First-principles data

ScV<sub>2</sub>O<sub>6</sub> in Cm; HSE06; unit cell volume 245.2 Å³; number of formula units Z 2
BaCaAg2Te2F2 in P4mm; r²SCAN; unit-cell volume 184.2 Å³; number of formula units Z 1
Ba<sub>2</sub>CeSnO<sub>6</sub> in C2/m; r²SCAN; cell volume V (Z = 2) 313.6 Å³
As2Ga2HfTi in C2; MACE-MPA-0 (machine-learned potential); volume of the conventional unit cell 200.0 Å³; number of formula units Z 2
TlCl<sub>2</sub> in I4<sub>1</sub>/a; HSEsol; unit-cell volume (Z = 8) 742.6 Å³; volume per atom 30.94 Å³
GeSi<sub>3</sub> in P-4m2; PET-MAD-S 1.6 (machine-learned potential); unit cell volume 83.05 Å³; number of atoms in the cell 4
CuScBiCrO<sub>6</sub> in Cm; r²SCAN+rVV10; cell volume V (20 atoms) 225.2 Å³
C14H15NO5 in P1; r²SCAN+rVV10; cell volume 298.5 Å³; number of atoms in the cell 35